{"formula": "Ca4N2BrI", "sg": "R-3m", "xc": "DFT-PBEsol", "effective mass of electrons [m0]": 0.54}
{"formula": "CmTeF", "sg": "P4/nmm, no. 129", "xc": "DFT-r2SCAN", "energy separation to the next valence band of the same spin [eV]": 0.01}
{"formula": "MgAl2TeO6", "sg": "C2/c, no. 15", "xc": "DFT-r2SCAN", "mean force-constant self-term for Mg [N/m]": 155, "mean force-constant self-term for Al [N/m]": 436, "mean force-constant self-term for Te [N/m]": 380, "mean force-constant self-term for O [N/m]": 253}
{"formula": "CsBeP", "sg": "P63/mmc", "xc": "DFT-r2SCAN", "lattice mismatch strain on Si(111) (best symmetry-preserving match) [%]": 1.8, "MCIA on the silicon (111) substrate for mismatch up to 2% [Å²]": 13, "misfit strain for the best simple symmetry-preserving match to Si(111) [%]": 1.8, "ε_misfit on Si(111) (best simple lattice match) [%]": 1.8}
{"formula": "C10H9O3N2Cl·H2O", "sg": "P1, no. 1", "xc": "r2SCAN+rVV10 shifted to the HSE06 gap", "direct absorption onset at α = 1 μm⁻¹ [eV]": 3.78, "calculated optical absorption onset relative to Eg [eV]": 0.00, "direct absorption onset at α = 10 μm⁻¹ [eV]": 3.84, "α_direct at λ = 589 nm [per μm]": 0.00, "ideal solar cell efficiency for a 0.5 μm thick absorber with direct absorption only [%]": 0.3}
{"formula": "CaPd2Sn", "sg": "R-3m, no. 166", "xc": "DFT-r2SCAN", "bare conduction-electron plasma energy Ep [eV]": 6.46, "unscreened plasma energy (minimum over polarisation directions) [eV]": 5.01, "lowest plasmon energy [eV]": 10.98, "−ε1/ε2 at 633 nm": 0.81, "solar absorptance of an opaque sample [%]": 35}
{"formula": "Cs2RbRhF6", "sg": "Fm-3m, no. 225", "xc": "DFT-r2SCAN", "shortest Rh–F bond length [Å]": 1.99, "shortest Rb–F bond length [Å]": 2.64, "shortest Cs–F bond length [Å]": 3.29}
{"formula": "PtSe2", "sg": "R-3m, no. 166", "case": "evaluated at temperature T = 300 K", "xc": "r2SCAN+rVV10", "phonon thermal conductivity [W/(m·K)]": 59, "lattice contribution to thermal conductivity in the isotopically pure limit [W/(m·K)]": 63, "lattice thermal conductivity at a grain size of 100 nm [W/(m·K)]": 20, "thermal diffusivity of the lattice [mm²/s]": 34, "ρc_v [MJ/(m³ K)]": 1.73, "heat-capacity-weighted anharmonic linewidth-to-frequency ratio in percent": 0.24, "measured": "PtSe2 (P-3m1): thermal conductivity = 39.3 W/(m K) (in the basal plane, 119 nm thick flake, from Eg mode, optothermal Raman)"}
{"formula": "CaPbMnSe3", "sg": "Cmcm", "xc": "r2SCAN+rVV10", "magnitude of the Mn spin magnetic moment with spin-orbit coupling [μB]": 4.10}
{"formula": "Cr2PaSbO8", "sg": "I-4m2, no. 119", "case": "121Sb Mössbauer parameters", "xc": "DFT-r2SCAN", "δIS (Sb, rel. to InSb) [mm/s]": -11.10, "Mössbauer quadrupole coupling of antimony [mm/s]": -2.00, "EFG tensor eigenvalue Vzz for Sb [×10²¹ V/m²]": 4.56, "quadrupole asymmetry parameter for antimony": 0.00}
{"formula": "Ba(ClO3)2·H2O", "sg": "C2/c, no. 15", "case": "conduction electrons", "xc": "r2SCAN + SOC", "900 K Seebeck coefficient when doped to 1e+18 carriers per cubic centimeter [μV K⁻¹]": -802, "900 K Seebeck coefficient when doped to 1e+19 carriers per cubic centimeter [μV K⁻¹]": -604, "900 K Seebeck coefficient when doped to 1e+20 carriers per cubic centimeter [μV K⁻¹]": -406, "900 K Seebeck coefficient when doped to 1e+21 carriers per cubic centimeter [μV K⁻¹]": -208}
{"formula": "chalcopyrite MgSiAs2", "sg": "I-42d", "case": "Si on As's site", "xc": "DFT-HSE06", "ε(0/+) − Ev [eV]": 0.24, "donor ionization energy (0/+) [eV]": 1.57, "acceptor ionization energy (-/0) [eV]": 0.82, "Ec − ε(-/0) [eV]": 0.99}